Co2GaAs (Pmm2), spin-orbit: if heavy by r2SCAN meta-GGA -> ρ_el-ph (T = 300 K, lowest-resistivity direction) 3.18 uOhm cm, maximum-to-minimum directional resistivity ratio 35.03, r2SCAN Ziman electron-phonon resistivity at 77 K, SOC-corrected where applicable 1.42 uOhm cm, phonon-limited TCR at room temperature (r2SCAN, including any SOC correction) 0.363 % per K, electron Drude lifetime τ_D at room temperature from r2SCAN, with spin–orbit correction if any 24.0 fs, Drude plasma frequency from r2SCAN, SOC-corrected where applicable 4.77 eV